DFT results

[r²SCAN+U+rVV10] CoGa2Br6Cl2 (space group C2/m): total magnetic moment per atom = 0.00 Bohr magnetons per atom
[DFT (PBEsol)] NiFe3 (space group R-3m): total magnetic moment per atom = 2.05 Bohr magnetons per atom
[DFT (PBEsol)] TiIn (space group P4/mmm): total magnetic moment per atom = 0.00 Bohr magnetons per atom
[r2SCAN meta-GGA] BaY2O4 (space group Pnma): total magnetic moment per atom = 0.00 Bohr magnetons per atom
[revPBE+D3] RbFeMo2O8 (space group P-3m1) (remark: D3 may have made this false; in its own antiferromagnetic order): total magnetic moment per atom = 0.00 Bohr magnetons per atom
[MN15-L] rutile VO2, uniaxial [110] strain of -1.5%: total magnetic moment per atom = 0.33 Bohr magnetons per atom
[r²SCAN+rVV10] KCdPdCl6 (space group C2): total magnetic moment per atom = 0.00 Bohr magnetons per atom
[PBEsol0] Cu2MnSiS3Se (space group Cm): total magnetic moment per atom = 0.62 Bohr magnetons per atom
[LAK] orthopyroxene MnGeO3 (remark: in its own antiferromagnetic order): total magnetic moment per atom = 0.00 Bohr magnetons per atom
[r2SCAN meta-GGA] Ti3GeO8 (space group I-42m): total magnetic moment per atom = 0.00 Bohr magnetons per atom
[r²SCAN+rVV10] Ba4US6 (space group R-3c): total magnetic moment per atom = 0.00 Bohr magnetons per atom
[r²SCAN+rVV10] Cu2Ge2MoTe5 (space group P2/c): total magnetic moment per atom = 0.00 Bohr magnetons per atom
[r2SCAN meta-GGA] Sr2Rh4Sb3As (space group P-4m2): total magnetic moment per atom = 0.00 Bohr magnetons per atom
[r2SCAN meta-GGA] LaAg3O6 (space group P21/m): total magnetic moment per atom = 0.00 Bohr magnetons per atom
[r²SCAN+U] Cu2VO5 (space group C2/m) (remark: the magnetic order is undecided): total magnetic moment per atom = 0.12 Bohr magnetons per atom
[r2SCAN meta-GGA] BaAg3In3 (space group Pmmn): total magnetic moment per atom = 0.00 Bohr magnetons per atom
[r2SCAN meta-GGA] HfNiRhAl (space group F-43m): total magnetic moment per atom = 0.00 Bohr magnetons per atom
[r²SCAN+rVV10] kullerudite (NiSe2): total magnetic moment per atom = 0.00 Bohr magnetons per atom
[DFT (PBEsol)] NiO (space group R-3m), under uniaxial strain of +1.5% in the [1-100] direction, other dimensions fixed: total magnetic moment per atom = 0.00 Bohr magnetons per atom
[MVS] Mn6FeInO2 (space group Fm-3m), biaxial ε_∥ = -3.6%, (001) plane: total magnetic moment per atom = 2.48 Bohr magnetons per atom
[r2SCAN meta-GGA] Mg2MnRuAl2 (space group Cmmm): total magnetic moment per atom = 0.53 Bohr magnetons per atom
[r²SCAN+rVV10] CsAgBiCl6 (space group C2): total magnetic moment per atom = 0.00 Bohr magnetons per atom
[optB88-vdW] γ′-Co3Al: total magnetic moment per atom = 0.95 Bohr magnetons per atom
[r2SCAN meta-GGA] Ba3Sc2O7 (space group I4/mmm): total magnetic moment per atom = 0.17 Bohr magnetons per atom
[r²SCAN+rVV10] PaSnI6 (space group C2/m): total magnetic moment per atom = 0.00 Bohr magnetons per atom
[r2SCAN meta-GGA] Sc3Ti3C4 (space group P-3m1) (remark: the magnetic order is undecided): total magnetic moment per atom = 0.03 Bohr magnetons per atom
[r2SCAN meta-GGA] Ru3O5(OH) (space group Pmn21): total magnetic moment per atom = 0.00 Bohr magnetons per atom
[r2SCAN meta-GGA] YRhO3 (space group Pnma): total magnetic moment per atom = 0.00 Bohr magnetons per atom
[HISS] Ti4RhAu7 (space group C2/m): total magnetic moment per atom = 0.47 Bohr magnetons per atom
[r²SCAN+rVV10] KIrCl6 (space group F-43m): total magnetic moment per atom = 0.25 Bohr magnetons per atom
[r2SCAN meta-GGA] InRh3O6 (space group Cmmm): total magnetic moment per atom = 0.00 Bohr magnetons per atom
[revTPSS] B2 ScRu (space group Pm-3m): total magnetic moment per atom = 0.00 Bohr magnetons per atom